At the r²SCAN level, beta-PtO2 (Pnnm) (at T = 300 K) shows a frequency at 50% cumulative lattice thermal conductivity for 100 nm grains of 150 1/cm and a frequency at 90% cumulative lattice thermal conductivity for 100 nm grains of 245 1/cm.
According to r²SCAN, langasite-type Ba3Ga3TaSi2O14 (at T = 600 K) has a frequency at 50% cumulative lattice thermal conductivity for 100 nm grains of 48 1/cm and a frequency at 90% cumulative lattice thermal conductivity for 100 nm grains of 209 1/cm.
According to r²SCAN, NaAlSi3O8 (P-1) (at 300 K) has a frequency at 90% cumulative lattice thermal conductivity for 100 nm grains of 570 1/cm.
According to r²SCAN, beta-LaS2 (at T = 600 K) has a frequency at 50% cumulative lattice thermal conductivity for 100 nm grains of 60 1/cm and a frequency at 90% cumulative lattice thermal conductivity for 100 nm grains of 141 1/cm.